DFT results

Q: What does r²SCAN+rVV10 give for CrSbS2 (Pc)?
A: The average Bader charge of Cr is 1.40 e, the average Bader charge of Sb is 0.48 e and the average Bader charge of S is -0.94 e.

Q: What does r²SCAN give for RaMg2RuH8 (#131)?
A: The ΔE_hull is 0.0 meV/atom, the energy of cohesion is 2.98 eV per atom, the theoretical density is 4.65 g/cm^3 and the ΔH_f (incl. SOC) is -0.487 eV per atom.

Q: What does r²SCAN+U give for Co2P2O7 (P21/c)?
A: The vibrational contribution to the free energy at 50 K is 90 meV/atom, the vibrational contribution to the free energy at 100 K is 89 meV/atom, the vibrational contribution to the free energy at 200 K is 81 meV/atom, the vibrational contribution to the free energy at 298 K is 67 meV/atom, the vibrational contribution to the free energy at 600 K is -8 meV/atom and the vibrational contribution to the free energy at 1000 K is -159 meV/atom.

Task: estimate the r²SCAN+rVV10 result for CsAgPS3 (C2/m).
Answer: hole effective mass along [010] 0.92 m0, hole effective mass m_h* at 2° to the [10−1] axis 1.9 m0 and hole effective mass m_h* at 25° to the [101] axis 8.8 m0

Q: What does r²SCAN and r²SCAN+rVV10 give for YAlSe3 (#40) (remark: signs depend on the cell's orientation)?
A: The electro-optic coefficient r33 is 3.01 pm/V, the electro-optic coefficient r23 is -1.45 pm/V, the electro-optic coefficient r51 is -0.88 pm/V, the electro-optic coefficient r13 is -0.78 pm/V and the electro-optic coefficient r42 is -0.28 pm/V.

Q: What does r²SCAN+rVV10 give for Ba4Bi2As (#12)?
A: The arsenic 4s occupation number per atom is 1.8, the DOS-weighted average of E − E_VBM over occupied As 4s states is -9.61 eV, the arsenic 4p occupation number per atom is 4.9 and the DOS-weighted average of E − E_VBM over occupied As 4p states is -1.70 eV.

Q: What does r²SCAN give for YMgAg2 (Fm-3m)?
A: The shortest Mg–Ag bond length is 3.02 Å and the shortest Y–Ag bond length is 3.02 Å.

Task: estimate the r²SCAN+U result for ZnPuF6·3H2O (#2).
Answer: ΔE_hull 0.0 meV/atom and theoretical density 4.83 g/cm^3

Task: estimate the PET-OMAD-S (machine-learned potential) result for PbZn4S3Se2 (#107).
Answer: lowest zone-center optical phonon frequency (negative if imaginary) 13.88 1/cm

Task: estimate the r²SCAN result for Hf2Si (#189).
Answer: theoretical electronic band gap E_g with SOC included 0.00 eV

Task: estimate the EAM (force field) result for FePdNi2 (#123).
Answer: bulk modulus B_0 146 GPa

Task: estimate the r²SCAN result for Nb2Ir2GaSb (#122).
Answer: ε_∞ 19.8, ionic permittivity 9.59, RI 4.45, linear birefringence 0.022, below-gap reflectance 0.401 and high-frequency polarizability α_∞ 23.4 Å³ per formula unit

Task: estimate the PBEsol result for the (110) face of Sc4Zr5 (#139) (13.5 Å thin film).
Answer: electronic density of states near the Fermi level (within about 0.2 eV) 1.598 states/eV per atom

Task: estimate the r²SCAN result for GaAl3As4 (#215).
Answer: Fröhlich α (electrons) 0.146, electron polaron binding energy 6.4 meV, polaron-renormalized electron effective mass 0.16 m0, hole Fröhlich coupling constant 0.271, polaron binding energy E_p (holes) 12 meV and m_pol (holes) 0.55 m0

Task: estimate the r²SCAN result for NbRuAs (#189).
Answer: abs. cross section per particle volume (small sphere in water, 400–700 nm) 10 μm²/μm³ and abs. cross section per particle volume (small sphere in water, 700–1350 nm) 3.6 μm²/μm³

Task: estimate the r²SCAN+rVV10 result for Pt2TeSe (#160).
Answer: layer strain upon isolation from the bulk -0.6 %, bulk layer spacing d 6.62 Å and closest atomic contact between neighboring layers 3.50 Å

Q: What does LDA give for K2AuMnBr6 (#2)?
A: The largest local magnetic moment (spin contribution) is 3.585 Bohr magnetons.

Task: estimate the r²SCAN result for YMg2Pt4Al (#166).
Answer: theoretical electronic band gap E_g with SOC included 0.00 eV

Q: What does r²SCAN give for Ba3B2 (C2/m)?
A: The E_f is -0.2 eV per atom.

Q: What does r²SCAN give for Ni3P (P42/n)?
A: The DOS at E_F is 0.57 per eV per atom.

Task: estimate the r²SCAN result for Ra2Ca(BO3)2 (#12).
Answer: electric field gradient (EFG) V_zz at radium nuclei 36.4 ×10²¹ V/m², (V_xx − V_yy)/V_zz at the Ra site 0.05, electric field gradient (EFG) V_zz at calcium nuclei -1.13 ×10²¹ V/m², (V_xx − V_yy)/V_zz at the Ca site 0.84, unsigned quadrupole coupling constant (QCC) of Ca 1.11 MHz and highest Ca NQR frequency 0.220 MHz

Task: estimate the r²SCAN result for Y2Ni4Al5 (#69).
Answer: plasma frequency 3.29 eV, rms electron group velocity at E_F 4.15 ×10⁵ m/s, ρλ 20.1 ×10⁻¹⁶ Ω m², minimum plasma frequency 2.89 eV, ħω_p (max) 3.57 eV and ρ_0λ along the best axis 17.5 ×10⁻¹⁶ Ω m²

Task: estimate the PET-OMat-S (machine-learned potential) result for Sc2Rh3Ga (#164).
Answer: isotropic shear modulus μ (Hill approximation) 65.59 GPa, Young's modulus (Voigt–Reuss–Hill average) 171.3 GPa, C11 235.5 GPa, C12 103.6 GPa, C13 101.2 GPa and C33 239.5 GPa

Task: estimate the PBE0 result for SrNiF6 (#166).
Answer: theoretical minimum vertical band gap 4.503 eV